{"formula": "NiSn with Zn on 1 of 10 Ni sites and Pb on 4 of 10 Sn sites", "xc": "DFT (r2SCAN)", "remark": "it fails the test of stability", "excess volume relative to the pure elements [%]": -9.61, "enthalpy of formation [eV/atom]": -0.114, "signed distance to the convex hull of competing phases (negative if stable) [eV/atom]": 0.098}
{"formula": "MnFe2Ni", "sg": "No. 139", "xc": "DFT (r2SCAN)", "distance to the convex hull [meV atom⁻¹]": 146, "cohesive energy (E_coh) [eV atom⁻¹]": 4.30, "N(EF) [per eV per atom]": 0.64, "unrenormalised electronic heat capacity coefficient [mJ/(mol K²)]": 6.04, "ρ [g/cm³]": 7.96}
{"formula": "C15 NbCo2", "xc": "r²SCAN+DMFT at 600 K with a fixed double counting, paramagnetic", "energy gap from paramagnetic DMFT [eV]": 0.0, "ratio of the DMFT effective mass to the band mass": 1.34, "coefficient of the T-linear electronic heat capacity per formula unit in DMFT [mJ/(mol K²)]": 13.0, "largest instantaneous local magnetic moment along one axis from DMFT [Bohr magnetons]": 1.74, "maximum persistent local magnetic moment along one axis in the paramagnetic state (DMFT) [Bohr magnetons]": 0.20, "measured": "band gap = 0 eV (MgCu2 type, a metal, no gap), Sommerfeld coefficient = 18.9 mJ/(mol K²) (MgCu2 type)"}
{"formula": "Ca2Pt4CuSb3", "sg": "P-4m2", "xc": "DFT (r2SCAN)", "distance to the convex hull [meV atom⁻¹]": 63, "cohesive energy (E_coh) [eV atom⁻¹]": 4.58, "N(EF) [per eV per atom]": 0.39, "unrenormalised electronic heat capacity coefficient [mJ/(mol K²)]": 9.2, "ρ [g/cm³]": 10.09, "formation enthalpy with spin-orbit coupling [eV atom⁻¹]": -0.706}
{"formula": "BaCu5P3", "sg": "No. 63", "xc": "DFT (r2SCAN)", "distance to the convex hull [meV atom⁻¹]": 17, "cohesive energy (E_coh) [eV atom⁻¹]": 3.94, "N(EF) [per eV per atom]": 0.36, "unrenormalised electronic heat capacity coefficient [mJ/(mol K²)]": 7.65, "ρ [g/cm³]": 6.47}
{"formula": "BaHo2CuO5", "sg": "No. 62", "xc": "DFT (r2SCAN)", "vib. entropy (50 K) [J/(mol K)]": 17.1, "vib. entropy (100 K) [J/(mol K)]": 61.2, "vib. entropy (200 K) [J/(mol K)]": 147.6, "vib. entropy (298 K) [J/(mol K)]": 216.9, "vib. entropy (600 K) [J/(mol K)]": 359.1, "vib. entropy (1000 K) [J/(mol K)]": 470.7}
{"formula": "Ca6Co2Sn7", "sg": "No. 12", "xc": "DFT (r2SCAN)", "distance to the convex hull [meV atom⁻¹]": 61, "cohesive energy (E_coh) [eV atom⁻¹]": 3.53, "N(EF) [per eV per atom]": 0.26, "unrenormalised electronic heat capacity coefficient [mJ/(mol K²)]": 9.0, "ρ [g/cm³]": 4.95, "formation enthalpy with spin-orbit coupling [eV atom⁻¹]": -0.549}
{"formula": "HfCuAuIn", "sg": "No. 216", "xc": "DFT (r2SCAN)", "distance to the convex hull [meV atom⁻¹]": 101, "cohesive energy (E_coh) [eV atom⁻¹]": 4.32, "N(EF) [per eV per atom]": 0.30, "unrenormalised electronic heat capacity coefficient [mJ/(mol K²)]": 2.80, "ρ [g/cm³]": 12.99, "formation enthalpy with spin-orbit coupling [eV atom⁻¹]": -0.316}
{"formula": "Y3Ga8", "sg": "No. 12", "xc": "DFT (r2SCAN)", "distance to the convex hull [meV atom⁻¹]": 0.0, "cohesive energy (E_coh) [eV atom⁻¹]": 3.83, "N(EF) [per eV per atom]": 0.23, "unrenormalised electronic heat capacity coefficient [mJ/(mol K²)]": 5.8, "ρ [g/cm³]": 6.26}
{"formula": "Cu3VTe3S", "sg": "R3m", "xc": "DFT (r2SCAN)", "vib. entropy (50 K) [J/(mol K)]": 39.2, "vib. entropy (100 K) [J/(mol K)]": 106.4, "vib. entropy (200 K) [J/(mol K)]": 212.0, "vib. entropy (298 K) [J/(mol K)]": 284.0, "vib. entropy (600 K) [J/(mol K)]": 418.4, "vib. entropy (1000 K) [J/(mol K)]": 519.2}
{"formula": "KTiON", "sg": "No. 29", "xc": "r²SCAN, harmonic, at constant volume", "r2SCAN harmonic phonon heat capacity at 298 K [J/(mol K)]": 78.0}
{"formula": "Rh3Pt5", "sg": "No. 119", "xc": "DFT (r2SCAN)", "distance to the convex hull [meV atom⁻¹]": 6, "cohesive energy (E_coh) [eV atom⁻¹]": 5.61, "N(EF) [per eV per atom]": 1.60, "unrenormalised electronic heat capacity coefficient [mJ/(mol K²)]": 30.24, "ρ [g/cm³]": 18.05, "cohesive energy with SOC [eV atom⁻¹]": 5.21}
{"formula": "HfTaN", "sg": "P3m1", "xc": "DFT (r2SCAN)", "distance to the convex hull [meV atom⁻¹]": 78, "cohesive energy (E_coh) [eV atom⁻¹]": 7.57, "N(EF) [per eV per atom]": 0.20, "unrenormalised electronic heat capacity coefficient [mJ/(mol K²)]": 1.44, "ρ [g/cm³]": 14.5, "formation enthalpy with spin-orbit coupling [eV atom⁻¹]": -1.210}
{"formula": "amorphous Si51B49 oxynitride with 26% N", "xc": "r²SCAN+rVV10", "remark": "a learned potential made the glass", "phonon entropy Sph (T = 300 K) [k_B per atom]": 1.50, "zero-point energy [meV atom⁻¹]": 119}
{"formula": "Ni2Pd2Pt5", "sg": "C2/m", "xc": "DFT (r2SCAN)", "distance to the convex hull [meV atom⁻¹]": 40, "cohesive energy (E_coh) [eV atom⁻¹]": 5.17, "N(EF) [per eV per atom]": 0.89, "unrenormalised electronic heat capacity coefficient [mJ/(mol K²)]": 18.81, "ρ [g/cm³]": 16.75, "formation enthalpy with spin-orbit coupling [eV atom⁻¹]": -0.061}
{"formula": "VPd2Ni", "sg": "P4/mmm", "case": "on the lattice of VPd2Au", "xc": "PBEsol+DMFT", "linear specific heat coefficient γ [mJ/(mol K²)]": 31.456}
{"formula": "a-Y24.7Zr6.7Si3.4Hf2.6O62.5", "xc": "r²SCAN+rVV10", "remark": "a learned potential made the glass", "phonon entropy Sph (T = 300 K) [k_B per atom]": 2.44, "zero-point energy [meV atom⁻¹]": 65.5}
{"formula": "Ta2VF12", "sg": "No. 2", "xc": "r²SCAN+U+rVV10", "vib. entropy (50 K) [J/(mol K)]": 45, "vib. entropy (100 K) [J/(mol K)]": 125, "vib. entropy (200 K) [J/(mol K)]": 270, "vib. entropy (298 K) [J/(mol K)]": 382, "vib. entropy (600 K) [J/(mol K)]": 614, "vib. entropy (1000 K) [J/(mol K)]": 798}
{"formula": "ordered Hf0.5Zr0.5B2", "sg": "No. 47", "xc": "PET-OMAD-S (machine-learned potential)", "frequency of the lowest Γ-point optical mode (negative values denote imaginary frequencies) [cm^-1]": 187.8, "average linear thermal expansion coefficient at room temperature [ppm/K]": 5.117, "Grüneisen constant γ at room temperature": 1.252, "isobaric heat capacity Cp at room temperature [J/(mol K)]": 50.31, "entropy at 298.15 K [J/(mol K)]": 42.03}
{"formula": "ordered Ge0.25Si0.75O2", "sg": "No. 154", "xc": "DFT (r2SCAN)", "constant-volume heat capacity at 50 K [J/(mol K)]": 6.6, "constant-volume heat capacity at 100 K [J/(mol K)]": 17.4, "constant-volume heat capacity at 200 K [J/(mol K)]": 34.5, "constant-volume heat capacity at 298 K [J/(mol K)]": 45.9, "constant-volume heat capacity at 600 K [J/(mol K)]": 63.3, "constant-volume heat capacity at 1000 K [J/(mol K)]": 69.9}
{"formula": "MgPt4PdSb", "sg": "No. 123", "case": "biaxial ε∥ = +0.75%, (001) plane", "xc": "PBEsol+DMFT", "linear specific heat coefficient γ [mJ/(mol K²)]": 5.285}
{"formula": "LaNiZnAl", "sg": "No. 160", "xc": "DFT (r2SCAN)", "distance to the convex hull [meV atom⁻¹]": 80, "cohesive energy (E_coh) [eV atom⁻¹]": 3.85, "N(EF) [per eV per atom]": 0.80, "unrenormalised electronic heat capacity coefficient [mJ/(mol K²)]": 7.56, "ρ [g/cm³]": 6.00}
{"formula": "TiNb2Pt", "sg": "No. 40", "xc": "DFT (r2SCAN)", "distance to the convex hull [meV atom⁻¹]": 0.0, "cohesive energy (E_coh) [eV atom⁻¹]": 6.39, "N(EF) [per eV per atom]": 0.59, "unrenormalised electronic heat capacity coefficient [mJ/(mol K²)]": 5.52, "ρ [g/cm³]": 10.6, "formation enthalpy with spin-orbit coupling [eV atom⁻¹]": -0.588}
{"formula": "Sc2Te3", "sg": "No. 11", "xc": "r²SCAN+rVV10", "vib. entropy (50 K) [J/(mol K)]": 28.0, "vib. entropy (100 K) [J/(mol K)]": 77.0, "vib. entropy (200 K) [J/(mol K)]": 149.0, "vib. entropy (298 K) [J/(mol K)]": 195.5, "vib. entropy (600 K) [J/(mol K)]": 280.5, "vib. entropy (1000 K) [J/(mol K)]": 344.0}